First-principles data

With r2SCAN, we obtain for HfZrTiZn in P4mm an energy above the convex hull of 55 meV atom⁻¹, a cohesive energy (E_coh) of 4.67 eV atom⁻¹, a total DOS at the Fermi energy of 0.95 per eV per atom, a Sommerfeld parameter γ from the bare DOS at EF of 9.00 mJ/(mol K²), a D_calc of 8.29 g cm⁻³ and a formation energy with SOC of -0.118 eV atom⁻¹.
With r2SCAN, we obtain for Bi2MoTi4 in I4/mcm an energy above the convex hull of 74 meV atom⁻¹, a cohesive energy (E_coh) of 4.29 eV atom⁻¹, a total DOS at the Fermi energy of 0.64 per eV per atom, a Sommerfeld parameter γ from the bare DOS at EF of 10.57 mJ/(mol K²), a D_calc of 8.01 g cm⁻³ and a formation energy with SOC of -0.133 eV atom⁻¹.
With r2SCAN, we obtain for RuNi3Ca2Si4 in P-4m2 an energy above the convex hull of 11 meV atom⁻¹, a cohesive energy (E_coh) of 4.99 eV atom⁻¹, a total DOS at the Fermi energy of 0.42 per eV per atom, a Sommerfeld parameter γ from the bare DOS at EF of 9.9 mJ/(mol K²) and a D_calc of 5.10 g cm⁻³.
Calculations on B2 RuNb in Pm-3m with PBEsol+DMFT yield a Sommerfeld parameter γ of 9.970 mJ/(mol K²).
With r²SCAN, quasi-harmonic to first order, at constant pressure, with the electrons' part, if any, we obtain for Lu3InC in Pm-3m a CP (r²SCAN, T = 300 K) of 115.5 J/(mol K).
With r²SCAN+U+rVV10, we obtain for MnCs3Br5 in I4/mcm a molar heat capacity at constant volume at 50 K of 152.1 J/(mol K), a molar heat capacity at constant volume at 100 K of 194.4 J/(mol K), a molar heat capacity at constant volume at 200 K of 215.1 J/(mol K), a molar heat capacity at constant volume at 298 K of 220.5 J/(mol K), a molar heat capacity at constant volume at 600 K of 223.2 J/(mol K) and a molar heat capacity at constant volume at 1000 K of 224.1 J/(mol K).
With r2SCAN, we obtain for KGeF6 in R-3m an energy above the convex hull of 91 meV atom⁻¹, a cohesive energy (E_coh) of 3.67 eV atom⁻¹, a total DOS at the Fermi energy of 0.60 per eV per atom, a Sommerfeld parameter γ from the bare DOS at EF of 11.36 mJ/(mol K²) and a D_calc of 3.35 g cm⁻³.
With PBEsol+DMFT, we obtain for In8NiSc2 in P4/mmm a Sommerfeld parameter γ of 8.89 mJ/(mol K²).